crystal  space group  functional  calculated E_g (one spin channel) [eV]
IrCaSrO₆  P3̄1c  DFT-HSE06  1.56
Ca₅NaO₆  C2/m  DFT-HSE06  6.19
Ca6MnP5  P63/mcm  DFT-HSE06  1.11
Ti₄Cu₃YO₁₂  Im3̄  DFT-HSE06  3.08
Sr7LaFe8O24  Pm-3m  DFT-HSE06  2.03
Al₃MnZn₂S₈  R3̄m  DFT-HSE06  2.89
TaNiRa₂O₆  Fm3̄m  DFT-HSE06  4.47
RbMnBeAs2  I-4m2  DFT-HSE06  2.15